La2FeInO6 [P21/c] by hybrid DFT (HSE06) -> conventional cell volume (20 atoms) 262.0 Å³, volume per atom 13.10 Å³
orthorhombic K2O4PdZn2 [No. 55] by DFT (r2SCAN) -> conventional cell volume 334.4 Å³, number of formula units Z 2
orthorhombic O6Si2Sn [No. 21] by RPBE -> conventional cell volume 301.2 Å³, number of formula units Z 2
antiperovskite CLa3Sn by DFT-PBEsol -> conventional cell volume (5 atoms) 136.4 Å³, volume per atom 27.27 Å³
tetragonal Pd2TaZn [No. 123] by hybrid DFT (HSE06) -> conventional cell volume (Z = 1) 60.28 Å³, volume per atom 15.07 Å³
rhombohedral CoRh [No. 166] by DFT (LDA) (remark: doubtful) -> conventional cell volume (hexagonal axes) 70.59 Å³, number of formula units Z 3, volume per atom 11.77 Å³
AlB2-type tungsten diboride [No. 191] by DFT (r2SCAN) -> conventional cell volume (3 atoms) 26.24 Å³
rhombohedral Br6PdRa [No. 166] by DFT-PBEsol -> conventional cell volume (hexagonal axes) 714.3 Å³, number of formula units Z 3
tetragonal LaNiRuSn2 [No. 129] by DFT (r2SCAN) -> conventional cell volume 210.4 Å³, number of atoms in the cell 10, volume per atom 21.04 Å³
NiZrF7 [P21] by r2SCAN+U+rVV10 -> conventional cell volume 430.9 Å³, number of atoms in the cell 36, volume per atom 11.97 Å³
tetragonal HILi2 [No. 123] by PET-OMAD-S (machine-learned potential) -> conventional cell volume 80.10 Å³, number of atoms in the cell 4
hexagonal LaNiSn [No. 194] by hybrid DFT (HSE06) -> conventional cell volume 141.7 Å³, number of formula units Z 2, volume per atom 23.61 Å³
rhombohedral Ag2MnO2 [No. 166] by DFT (r2SCAN) -> conventional cell volume (hexagonal axes) 197.6 Å³, number of formula units Z 3, volume per atom 13.17 Å³
ZrO2 [P21/m] by DFT (r2SCAN) -> conventional cell volume 70.92 Å³, number of formula units Z 2
monoclinic Br3Cu2I [No. 6] by r2SCAN+rVV10 -> conventional cell volume 160.1 Å³, number of atoms in the cell 6
monoclinic Hf7Mo9Si8 [No. 6] by DFT (r2SCAN) -> conventional cell volume 389.0 Å³, number of atoms in the cell 24
orthorhombic STe2Zn3 [No. 44] by hybrid DFT (HSE06) -> conventional cell volume (Z = 2) 308.4 Å³, volume per atom 25.70 Å³
hexagonal N6NbTa5 [No. 189] by DFT-PBEsol -> conventional cell volume 134.7 Å³, number of atoms in the cell 12
tetragonal Ni5Pt2 [No. 139] by DFT-PBEsol -> conventional cell volume (14 atoms) 166.1 Å³, volume per atom 11.87 Å³
tetragonal Br4HgNa2Zn [No. 121] by DFT (r2SCAN) -> conventional cell volume 535.0 Å³, number of formula units Z 2, volume per atom 33.44 Å³
tetragonal tricobalt boride [No. 121] by DFT (r2SCAN) (remark: doubtful) -> conventional cell volume (32 atoms) 294.0 Å³
CsCl-type HgLa by PBE+D3 -> conventional cell volume (2 atoms) 57.44 Å³
rhombohedral BiPPbSn [No. 160] by DFT-PBE -> conventional cell volume (hexagonal axes) 420.1 Å³, number of atoms in the cell 12
orthorhombic N2NbV [No. 44] by DFT-PBEsol -> conventional cell volume (8 atoms) 76.62 Å³